Computed values

Within r2SCAN, Hf3PN [#63] is found to have a total spin moment of 0.00 μB/formula unit.
Within r²SCANh, Sr2Mn2O5 [#55] is found to have a magnetic moment of 0.00 μB per formula unit.
Within r2SCAN, Y2Rh3Ga5 [Ibam] is found to have a total magnetization of 0.00 μB per formula unit.
neodymium oxide [#164] was studied in r2SCAN (remark: 4f moments left out), where its total spin moment equals 0.00 μB/formula unit.
GaSnSbO6 [#8] was studied in HSE06, where its magnetic moment equals 0.00 μB/formula unit.
Within PBEsol, MnFePtPd [#99] is found to have a total spin moment of 0.00 μB per formula unit.
Within r²SCAN+rVV10, orthorhombic silicon diphosphide [#62] is found to have a magnetic moment per formula unit of 0.00 μB.
Within PBEsol, KGdSSe [#160] (remark: other calculations of this phase find no net moment) is found to have a magnetic moment of 7.0 μB/formula unit.